Computed values

Within r2SCAN, Cu2 Pd8 Si1 (C2/m) is found to have an interband ε_2 at 0.5 eV of 77, an interband ε_2 at 0.75 eV of 55, an interband ε_2 at 1 eV of 41, an interband ε_2 at 1.25 eV of 35, an interband ε_2 at 1.5 eV of 29 and an interband ε_2 at 2 eV of 21.

B6 Y1 (Pm-3m) was studied in r2SCAN, where its interband ε_2 at 3 eV equals 6.1 and its interband ε_2 at 5 eV equals 7.7.

Within HSE06, Na3LiNiTeO6 (C2) is found to have a computed direct gap E_g^dir of 4.10 eV and a computed E_g (with SOC) of 4.05 eV.

Ga1 Na3 S3 (P2_1/c) was studied in r2SCAN, where its cell volume per atom equals 22.2 Å^3/atom.

cubic Si (110) on top of cubic RuSi (110) was studied in r²SCAN+rVV10, where its interface separation energy equals 3.18 J m-2, its d_min (film–substrate) equals 2.37 Å and its interface dipole potential equals -0.225 eV.

Within r²SCAN shifted to the HSE06 gap, Pm2(CN2)S2 (C2/m) (remark: 4f levels left out) is found to have an energy at which direct absorption first reaches 1 per micrometre of 3.96 eV, a computed absorption onset relative to the band gap of 0.19 eV, an energy at which direct absorption first reaches 10 per micrometre of 4.13 eV, a linear absorption coefficient (direct transitions, 589 nm) of 0.00 per μm and a η_max of an ideal 0.5 μm thick solar cell (direct transitions only) of 0.1 %.

A neutral vacancy on the magnesium sublattice in Ga1 Mg1 Pd1 (P-62m) (Mg-rich conditions) was studied in r2SCAN, where its defect formation energy equals 1.77 eV.

C21H21ClO3Sn (R3) was studied in r²SCAN+rVV10, where its mean Bader atomic volume of tin equals 18.0 Å³, its mean Bader atomic volume of hydrogen equals 6.5 Å³, its mean Bader atomic volume of carbon equals 11.2 Å³, its mean Bader atomic volume of oxygen equals 14.2 Å³ and its mean Bader atomic volume of chlorine equals 35.0 Å³.

Ca2IrGa2 (C2/c) was studied in r2SCAN, where its (ρλ)_max (worst transport axis) equals 25.7 ×10⁻¹⁶ Ω m².

Within r²SCAN + spin-orbit coupling, Ag1 In1 Mn2 S4 (I-42m) is found to have a MAE per unit volume of -0.056 MJ/m³ and a magnetocrystalline anisotropy (MCA) of -0.032 meV per magnetic atom.

ZrSe3 (P21/m) was studied in r²SCAN + spin-orbit coupling (remark: The undoped crystal's own electrons and holes change the coefficient by 10 μV/K or more up to 10¹⁸ per cm³ at 600 K and up to 10¹⁹ at 900 K, and the second set's often at heavier doping and lower temperature too. Those values, of which some even have their sign reversed, hang on the gap, and on giving electrons and holes the same relaxation time. r2SCAN usually makes a gap too narrow. HSE06 gives these bands a gap of 0.93 eV), where its Seebeck coeff. (intrinsic, 3rd most conductive direction, 300 K) equals 42 uV/K, its Seebeck coeff. (intrinsic, 3rd most conductive direction, 600 K) equals 111 uV/K and its Seebeck coeff. (intrinsic, 3rd most conductive direction, 900 K) equals 124 uV/K.

Within r²SCAN+rVV10, Tl2PbHgBr4 (C2/m) is found to have a cell volume per atom of 32.7 Å^3/atom.

Within r2SCAN, Ni12 Y1 (I4/mmm) is found to have a D_calc of 8.56 g/cc.

Within HSE06, Au1 Co1 S2(01-15) (R-3m) (terminated by a half-occupied layer of Au, with S beneath, from the bulk band edges) is found to have a surface ionization potential (IP) of 5.71 eV.

Al1 V2 W3 (C2/m) was studied in r2SCAN, where its bulk modulus equals 233 GPa.

Within HSE06, As1 Co2 Sb1 (Pmmn) is found to have a computed band gap E_g of 0.00 eV.

Within r²SCAN+rVV10, Ba1 S3 Sr2 (P-3m1) is found to have a magnitude of the Sr quadrupole coupling constant of 5.58 MHz and a frequency of the uppermost Sr NQR line of 0.930 MHz.

Within HSE06, O vacancy in Mg3(BO3)2 (Pnnm) (site 8h at 0.2 0.7 0.36) is found to have an ε(+2/0) − E_v of 3.84 eV, an E_c − ε(+2/0) of 3.42 eV, an ε(0/-1) − E_v of 6.26 eV, an E_c − ε(0/-1) of 1.00 eV, an ε(-1/-2) − E_v of 6.36 eV and an E_c − ε(-1/-2) of 0.91 eV.

Within r2SCAN, Al1 Fe5 (C2/m) is found to have a formation enthalpy of -0.14 eV/atom.

Gold at an interstitial site in alpha-ZnMoO4 was studied in r²SCAN, against HSE06's band edges, where its depth of the donor charge transition level from the CBM equals 1.22 eV, its ionization energy of the deepest defect level, measured from the nearer band edge equals 1.22 eV and its acceptor level position above E_v equals 3.87 eV.

Within r2SCAN, Au1 Rh2 Se4 (Fd-3m) is found to have a reflectance (λ = 450 nm) of 49 %, a reflectance (λ = 550 nm) of 45 %, a reflectance (λ = 633 nm) of 41 % and a reflectance (λ = 650 nm) of 41 %.

Li4 P4 Sr1 Yb2 (Immm) was studied in r2SCAN, where its magnitude of the Sr quadrupole coupling constant equals 39.0 MHz and its frequency of the uppermost Sr NQR line equals 6.35 MHz.

Within r2SCAN, Ca1 Mn1 N4 Zr2 (Cmcm) is found to have a computed band gap E_g of 0.00 eV.

B1 Bi3 O9 Te1 (P6_3) was studied in r2SCAN, where its vibrational frequency with the highest IR intensity equals 1280 cm-1, its band strength A of the most intense IR absorption equals 2983 km/mol, its combined IR intensity of all vibrational modes equals 13956 km/mol and its highest infrared-active longitudinal optical mode frequency equals 1315 cm-1.

Bi1 O3 Sb1 (R-3) was studied in r²SCAN+rVV10, where its Bi 6s orbital occupancy per atom equals 1.8, its mean energy of the filled bismuth 6s states measured from the valence band edge equals -9.13 eV, its Bi 6p orbital occupancy per atom equals 1.4, its mean energy of the filled bismuth 6p states measured from the valence band edge equals -4.30 eV, its Sb 5s orbital occupancy per atom equals 1.6 and its mean energy of the filled antimony 5s states measured from the valence band edge equals -6.47 eV.

Within HSE06, Ge1 Li2 S2 Se2 Zn1 (Pmn2_1) is found to have a computed band gap E_g of 3.07 eV.

Al1 Hf1 Ni1 Pt1 (F-43m) was studied in HSE06, where its computed band gap E_g equals 0.00 eV.

The 193Ir Mössbauer effect in Co1 Ir2 Mo1 (Ama2) was studied in r2SCAN, where its average isomer shift relative to Ir metal equals 0.94 mm/s.

K3 S8 Sc3 Zr1 (R-3m) was studied in HSE06, where its computed direct gap E_g^dir equals 2.45 eV and its computed E_g (with SOC) equals 2.41 eV.

Eu1 Ge1 Li2 S4 (I-42m) (evaluated at temperature T = 300 K) was studied in r2SCAN, where its κ_L along a in a single 100 nm grain equals 1.9 W/(m K), its grain-interior phonon thermal conductivity parallel to b at 100 nm grain size equals 1.9 W/(m K) and its intragrain lattice thermal conductivity along c for a grain size of 100 nm equals 1.6 W/(m K).

The (11-20) surface of SnGe4S2Te3 (R3m) (8.1 Å film) was studied in HSE06, where its computed band gap E_g equals 1.32 eV.

Nb1 Ru1 Si1 (Ima2) was studied in r2SCAN, where its reflectance (λ = 450 nm) equals 54 %, its reflectance (λ = 550 nm) equals 57 %, its reflectance (λ = 633 nm) equals 57 % and its reflectance (λ = 650 nm) equals 56 %.